crystal; space group; functional; ⟨ε2^inter⟩ (800–2500 nm)
Al2Sr3Si4; C2/m; r²SCAN; 21
TiLa3As5; P63/mcm; r²SCAN; 15
HfIrAl; Cmcm; r²SCAN; 33
SnAlHf2; P21/m; r²SCAN; 23
Rh3Y2Ge; P63/mmc; r²SCAN; 40
PdZrAs; Pmmn; r²SCAN; 28
Sc6GeSe2S3; C2/m; r²SCAN; 16
Zn2TcZr3; P4/mmm; r²SCAN; 27
BiPd2Rh; P4/mmm; r²SCAN; 48
PtCo2Fe; I4/mmm; r²SCAN; 38
PdMgAs; P4/nmm; r²SCAN; 19
AlZnScGe2; P3m1; r²SCAN; 16
ZrZn12; I4/mmm; r²SCAN; 33
W6VTi; P4/mmm; r²SCAN; 33
PdNi2Se4; Fd-3m; r²SCAN; 38
La2ScIr4Ga3; P-4m2; r²SCAN; 25